Simulation summary

RPBE run on PtCdZn2 (I4/mmm), (112) surface, slab: large finished: ΔE_O (RPBE) = 0.32 eV, CO adsorption energy (RPBE) = -0.64 eV, RPBE adsorption energy of O relative to that of CO = 0.97 eV